DFT results

CaGaN [P4/nmm], holes
functional: HSE06 with spin–orbit coupling
Seebeck coefficient S at T = 600 K and doping concentration 1e+18 cm⁻³: -8 μV K⁻¹
Seebeck coefficient S at T = 600 K and doping concentration 1e+19 cm⁻³: -8 μV K⁻¹
Seebeck coefficient S at T = 600 K and doping concentration 1e+20 cm⁻³: -8 μV K⁻¹
Seebeck coefficient S at T = 600 K and doping concentration 1e+21 cm⁻³: -10 μV K⁻¹

Mg2C3 [C2/m], electrons
functional: HSE06 with spin–orbit coupling
Seebeck coefficient S at T = 600 K and doping concentration 1e+18 cm⁻³: -571 μV K⁻¹
Seebeck coefficient S at T = 600 K and doping concentration 1e+19 cm⁻³: -376 μV K⁻¹
Seebeck coefficient S at T = 600 K and doping concentration 1e+20 cm⁻³: -208 μV K⁻¹
Seebeck coefficient S at T = 600 K and doping concentration 1e+21 cm⁻³: -83 μV K⁻¹

Sr6CaZr(BO3)6 [R-3], holes
functional: r²SCAN with spin–orbit coupling
remark: The holes are so heavy that they may hop rather than move in bands, which the calculation assumes
Seebeck coefficient S at T = 600 K and doping concentration 1e+18 cm⁻³: 812 μV K⁻¹
Seebeck coefficient S at T = 600 K and doping concentration 1e+19 cm⁻³: 614 μV K⁻¹
Seebeck coefficient S at T = 600 K and doping concentration 1e+20 cm⁻³: 415 μV K⁻¹
Seebeck coefficient S at T = 600 K and doping concentration 1e+21 cm⁻³: 216 μV K⁻¹

Sr2Sb2O7 (strontium pyroantimonate) [Imma], electrons in the conduction band
functional: r²SCAN with spin–orbit coupling
Seebeck coefficient S at T = 600 K and doping concentration 1e+18 cm⁻³: -444 μV K⁻¹
Seebeck coefficient S at T = 600 K and doping concentration 1e+19 cm⁻³: -251 μV K⁻¹
Seebeck coefficient S at T = 600 K and doping concentration 1e+20 cm⁻³: -92 μV K⁻¹

Rb2PdI2Br4 [I4/mmm], electrons
functional: HSE06 with spin–orbit coupling
Seebeck coefficient S at T = 600 K and doping concentration 1e+18 cm⁻³: -524 μV K⁻¹
Seebeck coefficient S at T = 600 K and doping concentration 1e+19 cm⁻³: -329 μV K⁻¹
Seebeck coefficient S at T = 600 K and doping concentration 1e+20 cm⁻³: -161 μV K⁻¹
Seebeck coefficient S at T = 600 K and doping concentration 1e+21 cm⁻³: -46 μV K⁻¹

BaTe2 (barium ditelluride) [Pnma], electrons in the conduction band
functional: r²SCAN with spin–orbit coupling
remark: The undoped crystal's own electrons and holes change the coefficient by 10 μV/K or more up to 10¹⁸ per cm³ at 600 K and up to 10¹⁹ at 900 K, and the second set's often at heavier doping and lower temperature too. Those values hang on the gap, and on giving electrons and holes the same relaxation time. r2SCAN usually makes a gap too narrow. HSE06 gives these bands a gap of 0.76 eV
Seebeck coefficient S at T = 600 K and doping concentration 1e+18 cm⁻³: -438 μV K⁻¹
Seebeck coefficient S at T = 600 K and doping concentration 1e+19 cm⁻³: -396 μV K⁻¹
Seebeck coefficient S at T = 600 K and doping concentration 1e+20 cm⁻³: -206 μV K⁻¹
Seebeck coefficient S at T = 600 K and doping concentration 1e+21 cm⁻³: -56 μV K⁻¹

Bi6MoO12 [R-3], p-type carriers
functional: HSE06 with spin–orbit coupling
Seebeck coefficient S at T = 600 K and doping concentration 1e+18 cm⁻³: 662 μV K⁻¹
Seebeck coefficient S at T = 600 K and doping concentration 1e+19 cm⁻³: 464 μV K⁻¹
Seebeck coefficient S at T = 600 K and doping concentration 1e+20 cm⁻³: 273 μV K⁻¹
Seebeck coefficient S at T = 600 K and doping concentration 1e+21 cm⁻³: 110 μV K⁻¹

BaSn2O3 [Imma], electrons
functional: r²SCAN with spin–orbit coupling
remark: The undoped crystal's own electrons and holes change the coefficient by 10 μV/K or more up to 10¹⁸ per cm³ at 900 K, and the second set's often at heavier doping and lower temperature too. Those values hang on the gap, and on giving electrons and holes the same relaxation time. r2SCAN usually makes a gap too narrow. HSE06 gives these bands a gap of 1.28 eV
Seebeck coefficient S at T = 600 K and doping concentration 1e+18 cm⁻³: -548 μV K⁻¹
Seebeck coefficient S at T = 600 K and doping concentration 1e+19 cm⁻³: -351 μV K⁻¹
Seebeck coefficient S at T = 600 K and doping concentration 1e+20 cm⁻³: -168 μV K⁻¹
Seebeck coefficient S at T = 600 K and doping concentration 1e+21 cm⁻³: -46 μV K⁻¹

C16H14K2N6O5 [C2], electrons
functional: r²SCAN with spin–orbit coupling
remark: The electrons are so heavy that they may hop rather than move in bands, which the calculation assumes
Seebeck coefficient S at T = 600 K and doping concentration 1e+18 cm⁻³: -676 μV K⁻¹
Seebeck coefficient S at T = 600 K and doping concentration 1e+19 cm⁻³: -477 μV K⁻¹
Seebeck coefficient S at T = 600 K and doping concentration 1e+20 cm⁻³: -279 μV K⁻¹
Seebeck coefficient S at T = 600 K and doping concentration 1e+21 cm⁻³: -82 μV K⁻¹

NdOBr (neodymium oxide bromide) [P4/nmm], p-type carriers
functional: HSE06
Seebeck coefficient S at T = 600 K and doping concentration 1e+18 cm⁻³: 737 μV K⁻¹
Seebeck coefficient S at T = 600 K and doping concentration 1e+19 cm⁻³: 539 μV K⁻¹
Seebeck coefficient S at T = 600 K and doping concentration 1e+20 cm⁻³: 344 μV K⁻¹
Seebeck coefficient S at T = 600 K and doping concentration 1e+21 cm⁻³: 165 μV K⁻¹

GaSnO(BO3) [Pnma], electrons
functional: r²SCAN with spin–orbit coupling
Seebeck coefficient S at T = 600 K and doping concentration 1e+18 cm⁻³: -733 μV K⁻¹
Seebeck coefficient S at T = 600 K and doping concentration 1e+19 cm⁻³: -535 μV K⁻¹
Seebeck coefficient S at T = 600 K and doping concentration 1e+20 cm⁻³: -336 μV K⁻¹
Seebeck coefficient S at T = 600 K and doping concentration 1e+21 cm⁻³: -139 μV K⁻¹

LaGeS3 [P21/c], holes
functional: r²SCAN with spin–orbit coupling
Seebeck coefficient S at T = 600 K and doping concentration 1e+18 cm⁻³: 614 μV K⁻¹
Seebeck coefficient S at T = 600 K and doping concentration 1e+19 cm⁻³: 416 μV K⁻¹
Seebeck coefficient S at T = 600 K and doping concentration 1e+20 cm⁻³: 226 μV K⁻¹
Seebeck coefficient S at T = 600 K and doping concentration 1e+21 cm⁻³: 81 μV K⁻¹

SrBiO3 [R-3c], electrons in the conduction band
functional: r²SCAN with spin–orbit coupling
remark: The undoped crystal's own electrons and holes change the coefficient by 10 μV/K or more up to 10²¹ per cm³ at 300 K, up to 10²¹ at 600 K and up to 10²¹ at 900 K, and the second set's often at heavier doping and lower temperature too. Those values, of which some even have their sign reversed, hang on the overlap, and on giving electrons and holes the same relaxation time. r2SCAN can close a real gap. HSE06 gives these bands no gap
Seebeck coefficient S at T = 600 K and doping concentration 1e+18 cm⁻³: 7 μV K⁻¹
Seebeck coefficient S at T = 600 K and doping concentration 1e+19 cm⁻³: 7 μV K⁻¹
Seebeck coefficient S at T = 600 K and doping concentration 1e+20 cm⁻³: 7 μV K⁻¹
Seebeck coefficient S at T = 600 K and doping concentration 1e+21 cm⁻³: 3 μV K⁻¹

type-II clathrate Ge [Fd-3m], holes
functional: HSE06
Seebeck coefficient S at T = 600 K and doping concentration 1e+18 cm⁻³: 679 μV K⁻¹
Seebeck coefficient S at T = 600 K and doping concentration 1e+19 cm⁻³: 482 μV K⁻¹
Seebeck coefficient S at T = 600 K and doping concentration 1e+20 cm⁻³: 290 μV K⁻¹
Seebeck coefficient S at T = 600 K and doping concentration 1e+21 cm⁻³: 131 μV K⁻¹

La3BiO7 [Cmcm], p-type carriers
functional: r²SCAN with spin–orbit coupling
Seebeck coefficient S at T = 600 K and doping concentration 1e+18 cm⁻³: 713 μV K⁻¹
Seebeck coefficient S at T = 600 K and doping concentration 1e+19 cm⁻³: 515 μV K⁻¹
Seebeck coefficient S at T = 600 K and doping concentration 1e+20 cm⁻³: 319 μV K⁻¹
Seebeck coefficient S at T = 600 K and doping concentration 1e+21 cm⁻³: 140 μV K⁻¹

CaGa2Se2S2 [Cccm], electrons in the conduction band
functional: r²SCAN with spin–orbit coupling
Seebeck coefficient S at T = 600 K and doping concentration 1e+18 cm⁻³: -535 μV K⁻¹
Seebeck coefficient S at T = 600 K and doping concentration 1e+19 cm⁻³: -342 μV K⁻¹
Seebeck coefficient S at T = 600 K and doping concentration 1e+20 cm⁻³: -185 μV K⁻¹
Seebeck coefficient S at T = 600 K and doping concentration 1e+21 cm⁻³: -70 μV K⁻¹